We ran GGA-PBEsol on a (110) film of Al2Cu (about 8 Å thick, with Sn for the outermost Al) and found that its calculated band gap is 0.00 eV.
We ran GGA-PBE on YAuSi [P6₃/mmc, #194] and found that its ρ_calc is 8.34 g/cm³, its formation energy with respect to competing phases is -70 meV atom⁻¹, its cohesive energy is 4.78 eV per atom and its Fermi-level density of states is 0.45 per eV per atom.
When LuZn₂Al [Fm3̄m, #225] is calculated with phonons alone in r2SCAN, at 300 K, the mean free path of conduction electrons at 300 K with the r2SCAN meta-GGA is 12.1 nm.
When HfCuSbO [P4/nmm, #129] is calculated with HSE, the ΔHf is -1.41 eV per atom.
We ran HSE on Rb₂SrBeI₆ [Pnma, #62] and found that its calculated direct band gap is 4.77 eV.
We ran r2SCAN+rVV10 on Sr₂MgO₂Cl₂ [I4/mmm, #139] and found that its ρ_calc is 4.06 g/cm³, its formation energy with respect to competing phases is 23 meV atom⁻¹ and its cohesive energy is 5.00 eV per atom.
When CoPtNiAl3 [P4mm] is calculated with GGA-PBE, the cell volume per atom is 12.8 Å³/atom.
We ran r2SCAN+rVV10 on wurtzite-stannite Cu₂ZnGeS₄ [Pmn2₁, #31] and found that its cell volume per atom is 18.3 Å³/atom.
When Ni3Sb [Pmmn] is calculated with r²SCAN, the current spin polarization P (majority minus minority) is 0.0 %, the smallest principal value of the plasma frequency tensor is 4.17 eV, the intraband plasma frequency maximised over crystal directions is 5.79 eV, the ρ × λ is 8.8 10⁻¹⁶ Ω m², the product of bulk resistivity and mean free path along the most favourable axis is 6.8 10⁻¹⁶ Ω m² and the ρ0λ along the worst transport axis is 12.0 10⁻¹⁶ Ω m².
When a (112) slab of YRh₂B₂C [I4/mmm, #139] is calculated with r²SCAN, the work function φ is 4.26 eV.
We ran r²SCAN on Rb₂PbO₃ [Pnma, #62] and found that its r2SCAN electronic dielectric constant is 3.45.
When WMnP₂ [P6₃/mmc, #194] is calculated with r²SCAN, the formation energy with respect to competing phases is -23 meV atom⁻¹ and the Fermi-level density of states is 0.43 per eV per atom.